DFT results

AgZr(BO3)2 (C2/c)
functional: r2SCAN
net magnetic moment: 0.00 μB/formula unit

BaV6O11 (P63/mmc)
functional: r²SCAN+D4
net magnetic moment: 10.00 μB/formula unit

L21 Pd2TiAl
functional: r2SCAN
net magnetic moment: 0.00 μB/formula unit

Mg2GaPN4 (Pmn21)
functional: HSE06
net magnetic moment: 0.00 μB/formula unit

CsCl-type VFe
functional: PBE
net magnetic moment: 0.78 μB/formula unit

Ba3MoN3 (P63/m)
functional: r²SCAN+rVV10
net magnetic moment: 0.00 μB/formula unit

LiBe2H5 (C2221)
functional: PBE
net magnetic moment: 0.00 μB/formula unit

LiHgVO4 (Ima2)
functional: r2SCAN
net magnetic moment: 0.00 μB/formula unit

Ca3CuFe12Ti16O48 (P1)
functional: r²SCAN+U
remark: the magnetic order is undecided
net magnetic moment: 7.00 μB/formula unit

MgHf3N4 (C2/m)
functional: r2SCAN
net magnetic moment: 0.00 μB/formula unit

Zr4MoSi3 (I4/mcm)
functional: PBEsol
net magnetic moment: 0.00 μB/formula unit

Ti6C5 (C2/m)
functional: r2SCAN
net magnetic moment: 0.00 μB/formula unit